DFT results

Ti$_{4}$Ru$_{2}$CN (P$\bar{3}$m1); SevenNet-0 (machine-learned potential); unit cell volume (Z = 1) 102.9 Å³; volume per atom 12.86 Å³
intermetallic PdCu$_{5}$Ga$_{2}$ (P$\bar{4}$m2); r²SCAN; unit cell volume (8 atoms) 100.8 Å³